Simulation summary

## LiZr3Co3SnBi2 (P3m1, trigonal), temperature: 300
Boltzmann equation in r²SCAN+rVV10 results
mean lattice thermal conductivity at 300 K by the Boltzmann equation in r2SCAN: 8.65 W/(m K)
lattice thermal conductivity in its worst direction at 300 K by the Boltzmann equation in r2SCAN: 8.32 W/(m K)
ratio of the best direction's lattice thermal conductivity to the worst's at 300 K by the Boltzmann equation in r2SCAN: 1.06
mean width of the phonons, as a share of their frequency, at 300 K by the Boltzmann equation in r2SCAN: 0.50 %
share of the lattice thermal conductivity that is tunnelling between modes at 300 K by the Boltzmann equation in r2SCAN: 1.46 %

## beta-sodium metagallate, Mn_{Ga} center
HSE06 results
transition level above valence band (+2/+1): 0.69 eV
transition level below conduction band (+2/+1): 3.96 eV
transition level above valence band (+1/0): 1.88 eV
transition level below conduction band (+1/0): 2.78 eV
transition level above valence band (0/-1): 3.59 eV
transition level below conduction band (0/-1): 1.06 eV

## Hf-Ta-Al compound Hf2Ta2Al3 (P6/mmm, hexagonal)
r2SCAN results
colour CIELAB (L*): 83
colour CIELAB (a*): -2
colour CIELAB (b*): 2
colour CIELAB (C*): 3

## nickel monocarbide (Cmcm, orthorhombic)
SCAN results
volume: 8 Å³/atom

## lanthanum aluminum oxide La3AlO6 (Cmc2_1, orthorhombic), N_{O} center, 4a (0, 0.45, 0.69), allowed μi giving the lowest defect ΔHf
r²SCAN with HSE06 band edges results
remark: further charges may be stable
formation energy with Fermi level at valence band top (charge +3): -2.62 eV
formation energy with Fermi level at valence band top (charge +2): -1.35 eV
formation energy with Fermi level at valence band top (charge 0): 1.80 eV
formation energy with Fermi level at valence band top (charge -1): 4.23 eV

## cesium manganese iodide Cs2MnI6 (Fm-3m, cubic)
r²SCAN+U+rVV10 results
site moments (Mn): 4.15 μB
site moments (I): -0.14 μB

## copper manganese tin sulfide CuMn3Sn2S8 (R3m, rhombohedral), at 300 kelvin
r2SCAN results
cubic forces at classical thermal displacements percent of harmonic: 21
four phonon percent of heat carrying phonons scattering: 6
tunnelling percent of conductivity: 8

## Cu2MgSiS4 (I-42m, tetragonal)
r2SCAN results
highest mode slope: 6.7 cm-1/GPa
highest mode Gruneisen parameter: 1.09
least Gruneisen parameter of modes from 50 cm-1: -1.0
bulk modulus: 81 GPa

## MgCd2Se2Te (Cmc21)
HSE06 results
calculated smallest direct gap: 1.498 eV

## BaCuO2(O2) (P-1, triclinic)
r²SCAN+U results
free path beyond which half of the heat is carried at 300 K by the Boltzmann equation in r2SCAN+U: 23.7 nm
share of the heat-carrying phonons' scattering that is by four-phonon collisions at 300 K by the Boltzmann equation in r2SCAN+U: 11.3 %

## a-O66.67Si33.33, H_{O} center, average over sites, Fermi level at the valence band maximum, referenced to the H2 and O2 molecules
r2SCAN results
remark: the same calculation in HSE06 failed its lab check; a learned potential made the glass
formation energy (charge +1): 2.75 eV
formation energy (charge 0): 6.40 eV
formation energy (charge -1): 10.94 eV

## β-trisilicon tetranitride (P6_3/m, hexagonal), C_{Si}–O_{i} center
r2SCAN results
remark: C_Si–O_i(-4) can rearrange into a lower defect; some electrons of C_Si–O_i(-4) may be the host's own; C_Si–O_i(-4) may not be converged; some electrons of C_Si–O_i(-6) may be the host's own; C_Si–O_i(-6) may not be converged; C_Si–O_i can rearrange into a lower defect
transition level above valence band (-4/-6): 5.15 eV

## ZnGaHfN3 (Cc)
PBEsol results
volume: 13 Å³/atom

## CdSiP2 (I-42d), Co on Cd's site
HSE06 results
zero phonon line (hole capture at charge -1): 1.55 eV
relaxation energy (hole capture at charge -1): 0.20 eV
mean phonon energy (hole capture at charge -1): 31 meV
lower bound on the Huang Rhys factor (hole capture at charge -1): 6.6
classical barrier to nonradiative capture (hole capture at charge -1): 2.24 eV
emission peak if radiative (hole capture at charge -1): 1.35 eV

## Fe-Rh-Au compound Fe4RhAu (F-43m, cubic)
r2SCAN results
remark: metallic, and in good metals electrons carry most of the heat
bulk over shear modulus: 2.16
longitudinal sound speed: 5.16 km/s
transverse sound speed: 2.76 km/s
mean sound speed: 3.08 km/s
Debye temperature: 389 K
minimum lattice thermal conductivity: 1.1 W/(m K)

## FeCr2O4 (Fd-3m)
HSEsol results
remark: in its own antiferromagnetic order
net moment: 0.0 μB/atom
measured: saturation moment per atom = 0.12 μB (spinel)

## film of rhombohedral ZnTiO3(10-14) on cubic BaSnO3(110)
r²SCAN+rVV10 with HSE06 band edges results
valence offset (film less substrate): -0.437 eV
conduction offset (film less substrate): 1.74 eV

## ordered In0.5Al0.5Cl3 (C2, monoclinic)
r²SCAN+rVV10 results
energy of formation: -1.6 eV/atom

## Mg-Sc-Hf compound MgSc14Hf (P4/mmm, tetragonal)
PBEsol results
density of states within about 0.4 eV of the Fermi level: 1.659 states/eV per atom

## lithium manganese titanium oxide Li3Mn3TiO8 (P-1, triclinic)
r²SCAN+U results
electrons per atom (filled shells, Mn 3d): 4.9
band centre from the valence band top (filled shells, Mn 3d): -3.79 eV
electrons per atom (filled shells, Ti 3d): 1.9
band centre from the valence band top (filled shells, Ti 3d): -4.15 eV
electrons per atom (filled shells, O 2p): 5.1
band centre from the valence band top (filled shells, O 2p): -3.40 eV

## Ti-Pd-Pt compound Ti6Pd5Pt (Cmmm, orthorhombic)
r2SCAN results
states at the Fermi level per eV per atom of its element (Ti 3d): 1.11
states at the Fermi level per eV per atom of its element (Pd 4d): 0.25
states at the Fermi level per eV per atom of its element (Pt 5d): 0.29

## iron diindium tetraselenide (I-42m, tetragonal), at 600 kelvin
r²SCAN+rVV10 results
median free path (heat carriers): 32 nm
median speed (heat carriers): 1.8 km/s
median lifetime (heat carriers): 16 ps

## Cd7ZnTe8 (F-43m)
r²SCAN+SOC results
remark: The undoped crystal's own electrons and holes change the coefficient by 10 μV/K or more up to 10¹⁸ per cm³ at 900 K, and the second set's often at heavier doping and lower temperature too. Those values hang on the gap, and on giving electrons and holes the same relaxation time. r2SCAN usually makes a gap too narrow. HSE06 gives these bands a gap of 1.32 eV
undoped Seebeck coefficient (600 K): -559 μV/K
undoped Seebeck coefficient (900 K): -365 μV/K

## W-Mo compound W2Mo (I4/mmm, tetragonal)
r2SCAN results
electrons per atom (filled shells, W 5d): 4.9
band centre from the Fermi level (filled shells, W 5d): -3.19 eV
electrons per atom (filled shells, Mo 4d): 5.2
band centre from the Fermi level (filled shells, Mo 4d): -3.12 eV

## indium manganese gallium fluoride InMnGaF6 (P312, trigonal), biaxial ε∥ = -3%, (0001) plane
PBEsol0 results
net moment: 0.6 μB/atom

## tetragonal Hf3Si2(100) grown on orthorhombic LaAsTe(001)
r²SCAN+rVV10 results
remark: this method failed a lab check: work of separation
work of separation: 2.07 J/m²

## Ge3TeSe2 (P3m1)
r²SCAN+rVV10 results
mean Bader basin volume (Ge): 19.5 Å³
mean Bader basin volume (Te): 31.9 Å³
mean Bader basin volume (Se): 27.4 Å³

## K2Be(SeO4)2·2H2O (P2_1/c, monoclinic), (100) surface, outermost layer O, subsurface O and H
r2SCAN results
outer atoms move out from slab middle (O): 0.06 Å

## InCmBr6 (C2, monoclinic)
r²SCAN+rVV10 results
calculated least direct gap: 2.83 eV

## chalcopyrite CdSiSb2
r²SCAN+rVV10 results
isochoric specific heat at 298 K: 0.243 J/(g K)

## CsPaOS2 (P2_1/m, monoclinic), at 300 kelvin
r²SCAN+rVV10 results
lattice thermal conductivity (a): 0.63 W/(m K)
lattice thermal conductivity (b): 2.2 W/(m K)
lattice thermal conductivity (c): 0.34 W/(m K)

## Ti3SiO (Cmcm, orthorhombic), (110) surface, 6.0 Å slab
SevenNet-l3i5 (machine-learned potential) results
surface energy: 1.7 J/m2